AcI₃ (space group P2₁/m)
functional: r²SCAN+rVV10
shear modulus: 8 GPa
modulus of elasticity in tension: 20 GPa

O'3-NaNiO₂ (space group C2/m)
functional: r²SCAN+U+rVV10
shear modulus: 83 GPa
modulus of elasticity in tension: 206 GPa

ZrTa3Re4 (space group R3m)
functional: r²SCAN
shear modulus: 61 GPa
modulus of elasticity in tension: 169 GPa

MgAu₂Al₂ (space group Pmmn)
functional: r²SCAN
shear modulus: 42.2 GPa
modulus of elasticity in tension: 111 GPa
Poisson ratio: 0.32
density: 8.71 g/cm³
bulk modulus: 104 GPa
universal anisotropic index: 0.51

Y₄GeSb₂Se (space group P2/m)
functional: r²SCAN+rVV10
shear modulus: 43.8 GPa
modulus of elasticity in tension: 109 GPa
Poisson ratio: 0.24
density: 5.76 g/cm³
bulk modulus: 69.9 GPa
universal anisotropic index: 0.93

Y₂CrS₄ (space group Pca2₁)
functional: r²SCAN
shear modulus: 38.6 GPa
modulus of elasticity in tension: 99.0 GPa
Poisson ratio: 0.28
density: 3.98 g/cm³
bulk modulus: 75.2 GPa
universal anisotropic index: 0.18
lab value: Y2CrS4 (orthorhombic): density 4.03 g/cm³ (X-ray density)

MgRhIrSn (space group F4̄3m)
functional: r²SCAN
shear modulus: 51.3 GPa
modulus of elasticity in tension: 141 GPa
Poisson ratio: 0.37
density: 11.7 g/cm³
bulk modulus: 181 GPa
universal anisotropic index: 5.4

CaMg₈Ga₄ (space group I4/mmm)
functional: r²SCAN
shear modulus: 26.3 GPa
modulus of elasticity in tension: 66.6 GPa
Poisson ratio: 0.26
density: 3.14 g/cm³
bulk modulus: 47.2 GPa
universal anisotropic index: 0.42